First-principles data

At the PBEsol level, MgAu5Al (P4/mmm) shows a lowest ω_opt(Γ) (< 0 if imaginary) of 60.25 cm^-1, a phonon contribution to the basal-plane electrical resistivity at 300 K of 8.417 μΩ-cm, a phonon-limited electrical resistivity ρ_c at 300 K of 7.433 μΩ-cm, a dimensionless electron–phonon coupling λ_el-ph of 0.380 and a mean free path l_e of conduction electrons at 300 K of 12.92 nm. According to GFN1-xTB (tight binding), NiAs-type AlP (P63/mmc, #194) has a lowest ω_opt(Γ) (< 0 if imaginary) of 148.7 cm^-1.